Simulation summary

crystal & symmetry & system & theory & remark & result \\
\hline
Pd$_{3}$Ir & Pm-3m, No. 221 & - & HSE12 & doubtful & average Fermi velocity 6.634 10⁵ m/s \\
Ti$_{2}$Zr$_{3}$Sc & P-62m, No. 189 & - & r²SCAN & - & unscreened free-electron (Drude) plasma energy 2.15 eV; smallest principal value of unscreened ħω_p 1.87 eV; lowest plasmon excitation energy 9.08 eV; fraction of incident sunlight absorbed by an opaque specimen 39 %; daylight transmittance of a 10 nm film 17 %; bandwidth of hyperbolic dispersion 0.00 eV \\
zinc blende AlAs & - & Cl interstitial migration, q = +1 & CCSD(T) embedded in RPA+ & not checked against measurements & activation energy for 3D migration 1.23 eV \\
WCrCoCaSe$_{6}$ & P-1, No. 2 & - & r²SCAN & - & site magnetic moment (max.) 2.83 μB; saturation magnetization 0.00 T; E(lowest non-FM order) − E(FM) -12 meV per magnetic atom \\
C10H4Cl2N4Te4 & P21/c & - & rVV10 & - & theoretical direct band gap 0.483 eV \\
AuRb$_{2}$F & R-3m, No. 166 & - & HSE06+BSE & - & binding energy of the lowest zero-momentum exciton 0.973 eV; lowest bright exciton energy 2.154 eV \\
CaAu2SnS4 & I222 & - & r²SCAN+rVV10 & - & V/N 24 A^3/atom \\
MgBr$_{2}$(0001)/SrGd$_{2}$O$_{4}$(100) stack & - & - & r²SCAN+rVV10 with HSE06 band edges & 4f levels left out & VBO (MgBr$_{2}$ − SrGd$_{2}$O$_{4}$) -3.01 eV; CBO (MgBr$_{2}$ − SrGd$_{2}$O$_{4}$) -2.63 eV \\
amorphous Sn72In17Ga11 oxide & - & - & r²SCAN with HSE06's shift & a learned potential made the glass & theoretical Tauc bandgap E$_{g}$ 2.252 eV; n(633 nm) 2.074 \\
U$_{2}$CeK$_{3}$Te$_{6}$ & C2/m, No. 12 & - & r²SCAN+rVV10 & - & ΔH$_{f}$ -1.4 eV per atom \\
Bi$_{2}$GeTe$_{4}$ & R-3m, No. 166 & - & r²SCAN and r²SCAN+rVV10 & - & high-frequency dielectric constant 29.5; ε$_{ionic}$ 392; n 5.43; optical anisotropy Δn 1.071; sub-bandgap reflectance 0.475; electronic polarizability α$_{e}$ 49.1 Å³ per formula unit \\
TaFeAs & P-62m & - & HSE & doubtful: it relaxed to a cell whose proportions differ from the given one's by over 8% & transverse elastic wave velocity in the polycrystal 2.122 km/s; elastic Debye temperature θ$_{D}$ 290.9 K \\